Computed values

Formula  Space group  Method  Result
tetragonal GdLu₂Al₅O₁₂  I-42d  r2SCAN+rVV10  volume of the unit cell (Z = 8) 1702 Å³
tetragonal Ga₄P₃As  I-42m  HSE06  conventional cell volume 334.6 Å³; number of atoms in the cell 16